Computed values

Formula, Space group, Functional, Remark, Result
Fe₃NbNi₁₂, "P4/mmm, no. 123", r2SCAN, the magnetic order is undecided, magnetic moment 0.00 μB/formula unit
Mn₂Mo₃Ni₃Pt₂, "P4/mmm, no. 123", BEEF-vdW, another spin order may be lower, magnetic moment 7.78 μB/formula unit
BaZrNbSe5, P-1, r2SCAN, the magnetic order is undecided, total magnetic moment 0.30 μB/formula unit
Pt₂S₃Se₃V, "P3m1, no. 156", optB88-vdW, another spin order may be lower, total moment μ_tot 1.13 μB per formula unit
AlCdCuTe₃, "Cc, no. 9", r2SCAN, -, net moment 0.00 μB/formula unit
HfTi6Sn, Amm2, r2SCAN, -, total magnetic moment 4.42 μB per formula unit
Br₆NaPr₂, "P3̄, no. 147", r²SCAN+rVV10, 4f moments left out, magnetic moment 0.4 μB/formula unit
Ga₄GeS₄, "Pa3̄, no. 205", r²SCAN+rVV10, -, magnetic moment per formula unit 0.00 μB